Calculations on PdCoNi2B4 (Pm) with GGA-PBEsol yield an average Pd-site bond length (7 nearest neighbors) of 2.266 Å.